{"formula": "tetragonal Y3V2N6", "sg": "I4/mmm", "xc": "r2SCAN", "remark": "metallic, and in good metals electrons carry most of the heat", "B/G": 1.89, "v_l [km s⁻¹]": 7.62, "transverse wave speed c_T [km s⁻¹]": 4.24, "average acoustic velocity [km s⁻¹]": 4.73, "T_D [K]": 611, "theoretical minimum κ_L [W/m-K]": 1.7}
{"formula": "triclinic Mn2FeWO6", "sg": "P1", "xc": "r2SCAN+U", "B/G": 2.81, "v_l [km s⁻¹]": 5.79, "transverse wave speed c_T [km s⁻¹]": 2.84, "average acoustic velocity [km s⁻¹]": 3.19, "T_D [K]": 423, "theoretical minimum κ_L [W/m-K]": 1.3}
{"formula": "rhombohedral BaCo2(PO4)2", "sg": "R-3", "xc": "r2SCAN+U", "B/G": 1.64, "v_l [km s⁻¹]": 5.53, "transverse wave speed c_T [km s⁻¹]": 3.21, "average acoustic velocity [km s⁻¹]": 3.56, "T_D [K]": 460, "theoretical minimum κ_L [W/m-K]": 1.3}
{"formula": "Ni2MnSnO6", "sg": "R3", "xc": "r2SCAN+U", "B/G": 2.01, "v_l [km s⁻¹]": 7.39, "transverse wave speed c_T [km s⁻¹]": 4.04, "average acoustic velocity [km s⁻¹]": 4.50, "T_D [K]": 618, "theoretical minimum κ_L [W/m-K]": 1.8}
{"formula": "tetragonal CeRh2Si2", "sg": "I4/mmm", "xc": "r2SCAN", "remark": "metallic, and in good metals electrons carry most of the heat", "B/G": 1.48, "v_l [km s⁻¹]": 5.75, "transverse wave speed c_T [km s⁻¹]": 3.43, "average acoustic velocity [km s⁻¹]": 3.80, "T_D [K]": 440, "theoretical minimum κ_L [W/m-K]": 1.1}
{"formula": "Sr2Au4Zn3In", "sg": "P-4m2", "xc": "r2SCAN", "remark": "metallic, and in good metals electrons carry most of the heat", "B/G": 5.05, "v_l [km s⁻¹]": 3.09, "transverse wave speed c_T [km s⁻¹]": 1.22, "average acoustic velocity [km s⁻¹]": 1.39, "T_D [K]": 147, "theoretical minimum κ_L [W/m-K]": 0.39}
{"formula": "cubic ZrCu2Cd", "sg": "Fm-3m", "xc": "r2SCAN", "remark": "metallic, and in good metals electrons carry most of the heat", "B/G": 2.20, "v_l [km s⁻¹]": 4.88, "transverse wave speed c_T [km s⁻¹]": 2.60, "average acoustic velocity [km s⁻¹]": 2.90, "T_D [K]": 343, "theoretical minimum κ_L [W/m-K]": 0.88}
{"formula": "monoclinic Y5TiP6", "sg": "C2/m", "xc": "r2SCAN", "remark": "metallic, and in good metals electrons carry most of the heat", "B/G": 1.42, "v_l [km s⁻¹]": 6.52, "transverse wave speed c_T [km s⁻¹]": 3.93, "average acoustic velocity [km s⁻¹]": 4.35, "T_D [K]": 465, "theoretical minimum κ_L [W/m-K]": 1.0}
{"formula": "triclinic C13H10BrNO2", "sg": "P-1", "xc": "r2SCAN+rVV10", "B/G": 2.32, "v_l [km s⁻¹]": 3.33, "transverse wave speed c_T [km s⁻¹]": 1.74, "average acoustic velocity [km s⁻¹]": 1.95, "T_D [K]": 267, "theoretical minimum κ_L [W/m-K]": 0.80}
{"formula": "Ru2AsP3", "sg": "Pm", "xc": "r2SCAN", "B/G": 1.33, "v_l [km s⁻¹]": 7.49, "transverse wave speed c_T [km s⁻¹]": 4.59, "average acoustic velocity [km s⁻¹]": 5.06, "T_D [K]": 609, "theoretical minimum κ_L [W/m-K]": 1.5}
{"formula": "BaMg8Al4", "sg": "I4/mmm", "xc": "r2SCAN", "remark": "metallic, and in good metals electrons carry most of the heat", "B/G": 1.40, "v_l [km s⁻¹]": 5.98, "transverse wave speed c_T [km s⁻¹]": 3.61, "average acoustic velocity [km s⁻¹]": 4.00, "T_D [K]": 422, "theoretical minimum κ_L [W/m-K]": 0.92}
{"formula": "tetragonal Y2Au3Ga4Al", "sg": "P-4m2", "xc": "r2SCAN", "remark": "metallic, and in good metals electrons carry most of the heat", "B/G": 2.80, "v_l [km s⁻¹]": 4.12, "transverse wave speed c_T [km s⁻¹]": 2.02, "average acoustic velocity [km s⁻¹]": 2.27, "T_D [K]": 253, "theoretical minimum κ_L [W/m-K]": 0.63}
{"formula": "cubic V6CoNi", "sg": "Pm-3", "xc": "r2SCAN", "remark": "metallic, and in good metals electrons carry most of the heat", "B/G": 2.02, "v_l [km s⁻¹]": 7.20, "transverse wave speed c_T [km s⁻¹]": 3.93, "average acoustic velocity [km s⁻¹]": 4.38, "T_D [K]": 564, "theoretical minimum κ_L [W/m-K]": 1.6}
{"formula": "cubic SrIr4Bi12", "sg": "Im-3", "xc": "r2SCAN+rVV10", "remark": "metallic, and in good metals electrons carry most of the heat", "B/G": 2.17, "v_l [km s⁻¹]": 3.42, "transverse wave speed c_T [km s⁻¹]": 1.83, "average acoustic velocity [km s⁻¹]": 2.04, "T_D [K]": 202, "theoretical minimum κ_L [W/m-K]": 0.43}
{"formula": "cubic Hf3NiAl2C", "sg": "Fd-3m", "xc": "r2SCAN", "remark": "metallic, and in good metals electrons carry most of the heat", "B/G": 1.40, "v_l [km s⁻¹]": 5.63, "transverse wave speed c_T [km s⁻¹]": 3.41, "average acoustic velocity [km s⁻¹]": 3.76, "T_D [K]": 451, "theoretical minimum κ_L [W/m-K]": 1.1}
{"formula": "cubic Ta6NiRu", "sg": "Pm-3", "xc": "r2SCAN", "remark": "metallic, and in good metals electrons carry most of the heat", "B/G": 2.15, "v_l [km s⁻¹]": 4.88, "transverse wave speed c_T [km s⁻¹]": 2.62, "average acoustic velocity [km s⁻¹]": 2.92, "T_D [K]": 341, "theoretical minimum κ_L [W/m-K]": 0.86}